Simulation summary

With r2SCAN+U, we obtain for FeGaSbO6 (C2/c) a cell volume (36 atoms) of 385.9 Å³ and a volume per atom of 10.72 Å³. Calculations on FeTiAsSe2 (P21/m) with r2SCAN+rVV10 yield a volume of the unit cell (20 atoms) of 380.6 Å³. With MACE-MPA-0 (machine-learned potential), we obtain for t-hafnium dioxide a unit cell volume of 67.51 Å³ and a number of atoms in the cell of 6. With DFT-PBEsol, we obtain for CaGa2Te4 (Cccm) a cell volume (28 atoms) of 846.4 Å³ and a volume per atom of 30.23 Å³. With DFT-PBEsol, we obtain for InB3NP3 (Pm) a unit cell volume of 104.9 Å³, a number of formula units Z of 1 and a volume per atom of 13.12 Å³. With PET-OMat-S (machine-learned potential), we obtain for chromium trihydride (Pm-3m) a volume of the conventional unit cell of 21.15 Å³ and a number of formula units Z of 1. With DFT-r2SCAN, we obtain for Lu4ScTl5 (P4/mmm) a unit-cell volume of 249.3 Å³, a number of atoms in the cell of 10 and a volume per atom of 24.93 Å³. With PET-OMAD-S+D3(BJ) (machine-learned potential), we obtain for Mg3ZnO4 (P4/mmm) a conventional cell volume of 73.96 Å³, a number of atoms in the cell of 8 and a volume per atom of 9.245 Å³.